According to r2SCAN, tetragonal TaO(AsO4) (P4/n) has an As quadrupolar coupling constant CQ (absolute value) of 33.7 MHz and a highest zero-field quadrupole resonance frequency of the As nuclei of 16.8 MHz.

According to r2SCAN, tetragonal Sc2Pt4AlSi3 (P-4m2) has an Al quadrupolar coupling constant CQ (absolute value) of 3.95 MHz and a highest zero-field quadrupole resonance frequency of the Al nuclei of 1.19 MHz.

According to r2SCAN, Sc5ZnIn3 (P63/mcm) has an In quadrupolar coupling constant CQ (absolute value) of 173 MHz and a highest zero-field quadrupole resonance frequency of the In nuclei of 28.2 MHz.

According to r2SCAN, tetragonal La2Au3ZnSi4 (P-4m2) has a Zn quadrupolar coupling constant CQ (absolute value) of 12.4 MHz and a highest zero-field quadrupole resonance frequency of the Zn nuclei of 3.71 MHz.

At the r2SCAN level, orthorhombic Y(TeO3)Br (Pnma) shows a Br quadrupolar coupling constant CQ (absolute value) of 58.9 MHz and a highest zero-field quadrupole resonance frequency of the Br nuclei of 29.5 MHz.

According to r2SCAN, tetragonal V4Mo3Ru (P4/mmm) has a Ru quadrupolar coupling constant CQ (absolute value) of 3.99 MHz and a highest zero-field quadrupole resonance frequency of the Ru nuclei of 1.20 MHz.

According to r2SCAN+rVV10, orthorhombic Ba(H2PO2)2 (Ccce) has a H quadrupolar coupling constant CQ (absolute value) of 0.115 MHz, a highest zero-field quadrupole resonance frequency of the H nuclei of 0.087 MHz, a Vzz(P) of -0.65 ×10²¹ V/m², an EFG asymmetry parameter η at the P site of 0.20, a Vzz(O) of 7.76 ×10²¹ V/m² and an EFG asymmetry parameter η at the O site of 0.07.

At the r2SCAN level, hexagonal Mg2IrGa (P6_3/mmc) shows a Ga quadrupolar coupling constant CQ (absolute value) of 65.6 MHz and a highest zero-field quadrupole resonance frequency of the Ga nuclei of 32.8 MHz.